Simulation summary

- Al1 As1 Bi1 O6 [P3̄1c, #163]: r2SCAN with spin–orbit coupling (remark: The undoped crystal's own electrons and holes change the coefficient by 10 μV/K or more up to 10²¹ per cm³ at 300 K, up to 10²¹ at 600 K and up to 10²¹ at 900 K, and the second set's often at heavier doping and lower temperature too. Those values hang on the overlap, and on giving electrons and holes the same relaxation time. r2SCAN can close a real gap. HSE06 gives these bands no gap) undoped carriers of each sign (300 K) 5.1e+20 per cm³, undoped carriers of each sign (600 K) 8e+20 per cm³, undoped carriers of each sign (900 K) 1.1e+21 per cm³
- CaRhF5 [C2/c]: r2SCAN with spin–orbit coupling (remark: The undoped crystal's own electrons and holes change the coefficient by 10 μV/K or more up to 10¹⁹ per cm³ at 900 K, and the second set's often at heavier doping and lower temperature too. Those values, of which some even have their sign reversed, hang on the gap, and on giving electrons and holes the same relaxation time. r2SCAN usually makes a gap too narrow. HSE06 gives these bands a gap of 3.11 eV; The holes are so heavy that they may hop rather than move in bands, which the calculation assumes) undoped carriers of each sign (600 K) 7.6e+15 per cm³, undoped carriers of each sign (900 K) 7.3e+17 per cm³
- Cu1 In3 P2 S2 [P4̄m2, #115]: HSE06 with spin–orbit coupling undoped carriers of each sign (600 K) 1.3e+15 per cm³, undoped carriers of each sign (900 K) 7e+16 per cm³
- N6 Sc5 Y1 [C2/m, #12]: r2SCAN with spin–orbit coupling (remark: The undoped crystal's own electrons and holes change the coefficient by 10 μV/K or more up to 10¹⁹ per cm³ at 600 K and up to 10²⁰ at 900 K, and the second set's often at heavier doping and lower temperature too. Those values, of which some even have their sign reversed, hang on the gap, and on giving electrons and holes the same relaxation time. r2SCAN usually makes a gap too narrow. HSE06 gives these bands a gap of 0.94 eV) undoped carriers of each sign (300 K) 1.2e+16 per cm³, undoped carriers of each sign (600 K) 1.4e+18 per cm³, undoped carriers of each sign (900 K) 9.4e+18 per cm³
- BiTe [P-3m1]: HSE06 with spin–orbit coupling undoped carriers of each sign (300 K) 2.6e+19 per cm³, undoped carriers of each sign (600 K) 6.4e+19 per cm³, undoped carriers of each sign (900 K) 1.1e+20 per cm³
- HgZnTe2 [I-42d]: r2SCAN with spin–orbit coupling (remark: The undoped crystal's own electrons and holes change the coefficient by 10 μV/K or more up to 10¹⁸ per cm³ at 600 K and up to 10¹⁹ at 900 K, and the second set's often at heavier doping and lower temperature too. Those values, of which some even have their sign reversed, hang on the gap, and on giving electrons and holes the same relaxation time. r2SCAN usually makes a gap too narrow. HSE06 gives these bands a gap of 0.79 eV) undoped carriers of each sign (300 K) 1.3e+15 per cm³, undoped carriers of each sign (600 K) 1.5e+17 per cm³, undoped carriers of each sign (900 K) 1e+18 per cm³
- half-Heusler ScNiSb [F-43m]: HSE06 with spin–orbit coupling undoped carriers of each sign (300 K) 3.5e+16 per cm³, undoped carriers of each sign (600 K) 3.1e+18 per cm³, undoped carriers of each sign (900 K) 1.8e+19 per cm³
- ordered SnTe₀.₇₅Se₀.₂₅ [Cmmm, #65]: r2SCAN with spin–orbit coupling (remark: The undoped crystal's own electrons and holes change the coefficient by 10 μV/K or more up to 10¹⁹ per cm³ at 300 K, up to 10¹⁹ at 600 K and up to 10²⁰ at 900 K, and the second set's often at heavier doping and lower temperature too. Those values, of which some even have their sign reversed, hang on the overlap, and on giving electrons and holes the same relaxation time. r2SCAN can close a real gap. HSE06 gives these bands no gap) undoped carriers of each sign (300 K) 4.4e+18 per cm³, undoped carriers of each sign (600 K) 1.3e+19 per cm³, undoped carriers of each sign (900 K) 3.3e+19 per cm³